MgGeSi$_2$P$_4$ in I$\bar{4}$
functional: DFT-PBEsol
cell volume V: 321.3 Å³
number of atoms in the cell: 16

NaLiTa$_2$S$_6$ in R32
functional: BLYP
cell volume V (hexagonal axes): 638.1 Å³
number of atoms in the cell: 30

caesium hexafluoroplatinate(IV) (Cs$_2$PtF$_6$) in Fm$\bar{3}$m
functional: PET-OMat-S (machine-learned potential)
cell volume V: 791.5 Å³
number of formula units Z: 4

ZrSnW$_2$N$_6$ in P$\bar{3}$
functional: r2SCAN+rVV10
cell volume V: 924.6 Å³
number of formula units Z: 6

Sc$_4$Pd$_2$ZnAl in R$\bar{3}$m
functional: DFT-r2SCAN
cell volume V (hexagonal axes): 443.5 Å³
number of formula units Z: 3

Sc$_3$AlO$_6$ in R3
functional: SevenNet-0+D3(BJ) (machine-learned potential)
cell volume V (hexagonal axes): 325.7 Å³
number of atoms in the cell: 30
volume per atom: 10.86 Å³

Cu2Al in P-3m1
functional: PET-MAD-S 1.6 (machine-learned potential)
cell volume V: 73.65 Å³
number of atoms in the cell: 6

intermetallic DyCu₄Pb in F4̄3m, no. 216
functional: DFT-r2SCAN
cell volume V (Z = 4): 389.0 Å³
volume per atom: 16.21 Å³

WPt3 in I4/mmm
functional: EAM (force field)
cell volume V (8 atoms): 127.1 Å³

SmNiB$_4$ in I4/mmm
functional: DFT-PBE
cell volume V: 497.8 Å³
number of formula units Z: 8

Cu$_2$InBSe$_4$ in I$\bar{4}$
functional: DFT-PBEsol
cell volume V: 322.1 Å³
number of atoms in the cell: 16

Pb$_2$MgSnSe$_4$ in P2/m
functional: DFT-HSE06
cell volume V: 213.2 Å³
number of atoms in the cell: 8

caesium nitrite (CsNO$_2$) in P3$_1$21
functional: r2SCAN+rVV10
cell volume V: 232.6 Å³
number of atoms in the cell: 12
volume per atom: 19.38 Å³

Nb$_2$CN in P3m1
functional: DFT-PBEsol
cell volume V (4 atoms): 53.35 Å³

Zr2Co2Ni in Immm
functional: DFT-HSE06
remark: doubtful: it relaxed to a cell whose proportions differ from the given one's by over 8%
cell volume V (10 atoms): 150.0 Å³

Al$_2$SbBi in I$\bar{4}$2d
functional: r2SCAN+rVV10
cell volume V: 487.5 Å³
number of atoms in the cell: 16

vacancy-ordered double perovskite rubidium hexachlorostannate(IV)
functional: HSEsol
cell volume V: 1034 Å³
number of atoms in the cell: 36

ZrPt$_6$Si$_4$ in P$\bar{6}$m2
functional: r2SCAN+SOC
cell volume V: 167.7 Å³
number of formula units Z: 1

scandium(III) oxide (Sc$_2$O$_3$) in C2/m
functional: r2SCAN+rVV10
cell volume V: 238.7 Å³
number of atoms in the cell: 20

HfSnS$_4$ in P3m1
functional: r2SCAN+D3(BJ)
cell volume V (Z = 1): 137.0 Å³

A15 V$_3$Sn in Pm$\bar{3}$n
functional: DFT-PBEsol
cell volume V (Z = 2): 117.6 Å³
volume per atom: 14.71 Å³

Sc2IrCu in Immm
functional: r2SCAN-L
cell volume V (Z = 2): 134.8 Å³

hexagonal lanthanum oxysulphide
functional: PBE+D3(BJ)
cell volume V (5 atoms): 98.02 Å³

PdPtBr$_4$ in R$\bar{3}$
functional: r2SCAN+rVV10
cell volume V (hexagonal axes): 1628 Å³
number of atoms in the cell: 54
volume per atom: 30.14 Å³

Ta$_4$V$_6$SnSi in P$\bar{3}$m1
functional: DFT-PBEsol
cell volume V: 179.8 Å³
number of formula units Z: 1
volume per atom: 14.99 Å³

SrPbSi in Pnma
functional: DFT-PBEsol
cell volume V (Z = 4): 331.4 Å³

MgZnSn$_4$O$_{10}$ in Amm2
functional: DFT-PBE
cell volume V: 433.6 Å³
number of formula units Z: 2

Hf$_5$ZrCo$_6$ in Immm
functional: DFT-r2SCAN
cell volume V (Z = 2): 384.7 Å³

LiGdCu$_2$As$_2$ in P$\bar{3}$m1
functional: DFT-r2SCAN
cell volume V (Z = 1): 99.42 Å³

MgMn$_6$Sn$_6$ in P6/mmm
functional: DFT-r2SCAN
cell volume V: 254.2 Å³
number of atoms in the cell: 13
volume per atom: 19.55 Å³

LaLuO3 in P3m1
functional: DFT-PBE
cell volume V: 73.57 Å³
number of formula units Z: 1

InAl$_3$S$_6$ in Cm
functional: DFT-r2SCAN
cell volume V: 403.7 Å³
number of formula units Z: 2